Simulation summary

Task: estimate the r²SCAN result for Ti2BP (P6_3/mmc).
Answer: unit-cell volume 107.8 Å³ and number of formula units Z 2

Task: estimate the r2SCAN+rVV10 result for K2SrSnCl6 (R3).
Answer: unit-cell volume (hexagonal axes, 30 atoms) 953.7 Å³

Q: What does PET-OMat-S (machine-learned potential) give for Hg6S5Se (P31m)?
A: The unit-cell volume (Z = 1) is 331.5 Å³ and the volume per atom is 27.62 Å³.

Task: estimate the r2SCAN+rVV10 result for KNa2BiO4 (P2/c).
Answer: unit-cell volume (Z = 2) 237.3 Å³

Task: estimate the rev-vdW-DF2 result for B1-molybdenum mononitride (Fm-3m).
Answer: unit-cell volume (Z = 4) 80.81 Å³

Q: What does HSE give for K2MgBr2Cl2 (I4/mmm)?
A: The unit-cell volume (Z = 2) is 412.7 Å³ and the volume per atom is 29.48 Å³.

Task: estimate the r2SCAN+U result for Pb5Ti5O14 (P1).
Answer: unit-cell volume 336.0 Å³ and number of atoms in the cell 24

Q: What does r2SCAN+rVV10 give for CaYPt2 (P4/mmm)?
A: The unit-cell volume (4 atoms) is 83.26 Å³.

Task: estimate the r²SCAN result for Hf6CoAl2 (P-62m).
Answer: unit-cell volume (9 atoms) 174.4 Å³

Task: estimate the GGA-PBEsol result for Zn4SnS6 (Cc).
Answer: unit-cell volume (44 atoms) 936.1 Å³

Task: estimate the r²SCAN result for gadolinium antimonide (I4/mmm).
Answer: unit-cell volume 123.0 Å³, number of formula units Z 2 and volume per atom 30.75 Å³

Q: What does r²SCAN give for La3Li2Sn2 (Immm)?
A: The unit-cell volume (Z = 2) is 415.9 Å³.

Q: What does SG4 give for Rb2KAs (Cmcm)?
A: The unit-cell volume (16 atoms) is 643.5 Å³.

Task: estimate the GGA-PBEsol result for Ti2N2O (Cmc21).
Answer: unit-cell volume 325.4 Å³, number of formula units Z 4 and volume per atom 16.27 Å³

Q: What does r2SCAN+rVV10 give for Cs4FeS2I2 (C2/m)?
A: The unit-cell volume (Z = 4) is 1519 Å³.

Q: What does r²SCAN give for Y7Ge (Cmcm)?
A: The unit-cell volume is 996.8 Å³, the number of formula units Z is 4 and the volume per atom is 31.15 Å³.